Calculated properties

Task: estimate the r2SCAN result for AuIn2 [C2/m].
Answer: unit cell volume (12 atoms) 276.0 Å³

Q: What does r2SCAN give for PdCuPO [P4/nmm]?
A: The unit cell volume (8 atoms) is 123.5 Å³.

Q: What does LDA give for In2Te [C2/m] (remark: doubtful)?
A: The unit cell volume is 344.7 Å³ and the number of formula units Z is 4.

Q: What does r²SCAN+rVV10 give for MgInCl3 [Pnma]?
A: The unit cell volume is 500.2 Å³ and the number of atoms in the cell is 20.

Q: What does r²SCAN+rVV10 give for CoSnAs [P2_1/c]?
A: The unit cell volume (12 atoms) is 211.9 Å³.

Q: What does HSE06 give for VAu4 [C2/m]?
A: The unit cell volume (10 atoms) is 172.2 Å³.

Q: What does PBEsol give for cubic gallium phosphide?
A: The unit cell volume (8 atoms) is 164.9 Å³.

Task: estimate the PBE result for L12 Fe3Ni.
Answer: unit cell volume 46.48 Å³ and number of atoms in the cell 4

Task: estimate the PBEsol result for ThFe2Si2 [I4/mmm].
Answer: unit cell volume (Z = 2) 152.2 Å³

Q: What does r2SCAN give for RbCdYF6 [P312]?
A: The unit cell volume is 179.7 Å³ and the number of formula units Z is 1.

Task: estimate the HSE06 result for CuBa2Fe2N3 [C2/c].
Answer: unit cell volume 564.2 Å³, number of atoms in the cell 32 and volume per atom 17.63 Å³

Q: What does r2SCAN give for CsAg2ZrF8 [P-1]?
A: The unit cell volume is 203.3 Å³ and the number of formula units Z is 1.

Task: estimate the r2SCAN result for ThTaN3 [Cmcm].
Answer: unit cell volume (20 atoms) 260.2 Å³

Task: estimate the r2SCAN result for BaLuCuTe2S [Cmcm].
Answer: unit cell volume 658.1 Å³ and number of atoms in the cell 24

Q: What does PBE give for ZrVF6 [Fm-3m]?
A: The unit cell volume is 548.4 Å³, the number of formula units Z is 4 and the volume per atom is 17.14 Å³.

Task: estimate the rMS-RPBEl result for TaNi [P4/mmm].
Answer: unit cell volume 27.95 Å³ and number of formula units Z 1